Computed values

1. Ba$_3$Lu$_2$O$_6$ in No. 139, window: 120 400: PBEsol position of the strongest Raman peak between 120 and 400 cm⁻¹ 361 cm⁻¹, dS/dΩ of the strongest Raman line within 120–400 cm⁻¹ 138.5 10⁻⁹ per cm and steradian, differential Raman cross-section per unit volume summed over all non-LO lines between 120 and 400 cm⁻¹ 202.9 10⁻⁹ per cm and steradian, integrated intensity of the strongest Raman peak between 120 and 400 cm⁻¹ relative to the whole spectrum 26 %, maximum phonon frequency ω$_{max}$ at the Gamma point (no NAC) 578 cm⁻¹